- Rb₂Ga₂Te₃ (space group No. 12): r2SCAN+rVV10 energy above the convex hull 0.0 meV atom⁻¹, crystal binding energy relative to isolated atoms 3.02 eV/atom, calculated density 4.57 g/cm^3, DFT+SOC formation energy -0.838 eV/atom
- Cu₂SiS₂Te (space group No. 44), at 16 GPa: HSEsol calculated band gap Eg 1.51 eV